Within PBEsol+DMFT at 600 K with a fixed double counting, paramagnetic, KTlTi2S4 (R-3m, no. 166) (double counting: fixed, kelvin: 600) is found to have a charge gap of the paramagnetic DMFT solution of 0.0 eV, a correlation-induced mass enhancement calculated with DMFT of 1.5, a linear specific-heat coefficient γ (DMFT, per f.u.) of 28.8 mJ/(mol K²), a maximum single-axis long-lived local moment of the paramagnetic phase from DMFT of 0.4 μ_B and a largest unscreened (instantaneous) local moment along one axis within DMFT of 1.53 μ_B.
Fe2Pd4GaSb (R-3m, no. 166) (double counting: fixed, kelvin: 600) was studied in PBEsol+DMFT at 600 K with a fixed double counting, paramagnetic, where its charge gap of the paramagnetic DMFT solution equals 0.0 eV, its maximum single-axis long-lived local moment of the paramagnetic phase from DMFT equals 2.8 μ_B and its largest unscreened (instantaneous) local moment along one axis within DMFT equals 2.93 μ_B.
Within PBEsol+DMFT at 600 K with a fixed double counting, paramagnetic, delafossite AgNiO2 (R-3m, no. 166) (double counting: fixed, kelvin: 600) is found to have a charge gap of the paramagnetic DMFT solution of 0.0 eV, a correlation-induced mass enhancement calculated with DMFT of 3.3, a linear specific-heat coefficient γ (DMFT, per f.u.) of 32.2 mJ/(mol K²), a maximum single-axis long-lived local moment of the paramagnetic phase from DMFT of 1.1 μ_B and a largest unscreened (instantaneous) local moment along one axis within DMFT of 1.54 μ_B.
Within PBEsol+DMFT at 600 K with a fixed double counting, paramagnetic, V3Ni2Si (Fd-3m) (double counting: fixed, kelvin: 600) is found to have a charge gap of the paramagnetic DMFT solution of 0.0 eV, a correlation-induced mass enhancement calculated with DMFT of 1.7, a linear specific-heat coefficient γ (DMFT, per f.u.) of 43.8 mJ/(mol K²), a maximum single-axis long-lived local moment of the paramagnetic phase from DMFT of 0.7 μ_B and a largest unscreened (instantaneous) local moment along one axis within DMFT of 2.05 μ_B.